First-principles data

compound & space group & system & functional & remark & result & expt. \\
\hline
BaSnScNbO6 & #160 & - & revTPSS & doubtful & hole eff. mass (directional harmonic avg.) 1.114 m_0 & - \\
BaGa2Si2 & Cmcm & - & r2SCAN & - & (ρλ)_max (worst transport axis) 75.2 ×10⁻¹⁶ Ω m² & - \\
Pd3PtBi2 & Immm & - & r2SCAN & - & L* value 84; a* coordinate in CIELAB color space -1; CIELAB yellow-blue coordinate b* 4; chroma (C*ab) 4 & - \\
InP2S6 & #146 & at 600 K & r2SCAN+rVV10 & metallic, and in good metals electrons carry most of the heat; the lattice part leaves out scattering by electrons, so may be too high & κL along a in a single 100 nm grain 1.3 W m⁻¹ K⁻¹; lattice thermal conductivity along the b axis within a single 100 nm grain 1.3 W m⁻¹ K⁻¹; κL ∥ c (within one 100 nm grain) 0.40 W m⁻¹ K⁻¹ & - \\
Cu2In2SeS3 & C2 & - & HSE06 & - & magnetic moment 0.00 μ_B/atom & - \\
Zr2Ta2CN & #10 & - & SG4 & - & formation energy per atom -0.93 eV per atom & - \\
LaNiCu2Zn & #44 & - & r2SCAN & - & incompressibility 94 GPa & - \\
NbCrB3 & Cmcm & - & r2SCAN & - & normalized volume derivative of the magnetic moment, (V/M)(dM/dV) 3.60; incompressibility K 248 GPa & - \\
Mg2Zn3Se2Te3 & R3m & - & r2SCAN+D3(BJ)-ATM & doubtful: it includes the strain energy of another functional's geometry & formation energy per atom -0.85 eV per atom & - \\
W3Cr2 & #123 & - & r2SCAN & - & magnetic polarization J 0.034 T; P(EF) -25 % & - \\
AgTeO3 & #14 & - & r2SCAN & - & occupation n_4d per Ag atom 9.9; centre of gravity of the occupied Ag 4d states with respect to the top of the valence band -1.68 eV; occupation n_5s per Te atom 1.1; centre of gravity of the occupied Te 5s states with respect to the top of the valence band -9.51 eV; occupation n_5p per Te atom 1.6; centre of gravity of the occupied Te 5p states with respect to the top of the valence band -5.58 eV & - \\
Pd3BiP & #62 & - & r2SCAN & - & unscreened Drude plasma energy 3.32 eV; lowest unscreened intraband plasma energy over electric-field directions 3.19 eV; lowest plasmon energy 17.31 eV; plasmonic figure of merit −ε′/ε″ at 633 nm 0.36; solar absorptance at zero transmittance 37 %; visible transmittance T_vis at a film thickness of 10 nm 24 % & - \\
a-Si0.7La0.3O1.85/GaN & - & - & r2SCAN with hybrid band edges & a learned potential made the glass; this method failed a lab check: barrier for electrons & conduction band discontinuity (barrier for electrons) 3.332 eV & - \\
BiZn2SbO6 & #146 & at 300 K & r2SCAN & - & lattice thermal conductivity along the a axis 1.9 W m⁻¹ K⁻¹; LTC along the b-axis 1.9 W m⁻¹ K⁻¹; c-axis lattice thermal conductivity 1.5 W m⁻¹ K⁻¹ & - \\
YIrGe2 & Immm & - & r2SCAN & - & root-mean-square displacement of yttrium atoms along a at 298 K 0.080 angstrom; rms displacement of Y along the b axis at 298 K 0.081 angstrom; root-mean-square displacement of yttrium along the c axis at 298 K 0.081 angstrom; root-mean-square displacement of iridium atoms along a at 298 K 0.068 angstrom; rms displacement of Ir along the b axis at 298 K 0.059 angstrom; root-mean-square displacement of iridium along the c axis at 298 K 0.068 angstrom & - \\
Y2Ni2In & #127 & - & r2SCAN & - & minimum Ni–Ni interatomic distance 2.43 angstrom; NN Y–Ni separation 2.82 angstrom; NN Ni–In separation 2.95 angstrom & - \\
MnCo2B2 & #65 & - & r2SCAN & - & formation energy per atom -0.18 eV per atom & - \\
Ru3PdGa4 & #47 & - & r2SCAN & - & C11 328 GPa; C12 156 GPa; C13 139 GPa; C22 341 GPa; C23 149 GPa; C33 326 GPa & - \\
Mg2FeF6 & #136 & - & r2SCAN+U & the magnetic order is undecided & magnetic moment 0.44 μ_B/atom & - \\
TaSiGe & #151 & - & mBEEF & - & theoretical band gap Eg 0.00 eV & TaSiGe (phase not stated): band gap 0 eV (metallic, no gap) \\
Sc3Ga2Al2N7 & #160 & - & HSE06 & - & theoretical smallest valence-to-conduction band gap at the same k-point 2.477 eV & - \\
CsAgMgS2 & #67 & - & r2SCAN+rVV10 shifted to the HSE06 gap & - & n (E ∥ a, λ = 589 nm) 2.19; refractive index n along [010] at λ = 589 nm 2.14; c-axis refractive index at 589 nm 2.21 & - \\
Tl2Pu3TeO12 & #2 & - & r2SCAN+U & - & total spin mag. moment incl. SO coupling 7.61 μB per formula unit & - \\
tetragonal InGaSb2(100) [zincblende (110)]/antifluorite K2S(111) & - & - & r2SCAN+rVV10 & - & work of separation per unit area 0.19 J/m2; shortest nearest-neighbour distance across the interface 3.46 angstrom; interfacial dipole 1.00 eV & - \\
Al2Ge2O7 & #15 & - & DD-r2SCANH with spin-orbit coupling & - & theoretical band gap Eg 7.73 eV & - \\
La2Pt3GaAl4 & #115 & - & r2SCAN & - & Re(ε) at 633 nm -8.5; imaginary part of the dielectric function at 633 nm 15 & - \\
Co3PdSb12 & #148 & - & r2SCAN & - & ⟨q_Bader⟩(Co) -0.22 e; ⟨q_Bader⟩(Pd) -0.55 e; ⟨q_Bader⟩(Sb) 0.10 e & - \\
MgNiCo3O8 & R-3m & - & r2SCAN+U & - & formation energy per atom -1.28 eV per atom & - \\
Y3Al4Si2 & #189 & - & r2SCAN & metallic, and in good metals electrons carry most of the heat & K/G 1.59; P-wave velocity VP 6.34 km s⁻¹; vt 3.71 km s⁻¹; average sound velocity 4.11 km s⁻¹; θD 452 K; theoretical minimum κL 1.0 W m⁻¹ K⁻¹ & - \\
AgCrTiS4 & I212121 & - & r2SCAN & - & E(VB) − E(VB−1) in the spin channel of the valence-band maximum 0.08 eV & - \\
YAs3Te6 & #11 & - & HSE06 & - & theoretical Eg^dir 0.60 eV & - \\
C15H13FN2O & P21 & - & r2SCAN+rVV10 & - & formation energy per atom -0.14 eV per atom & - \\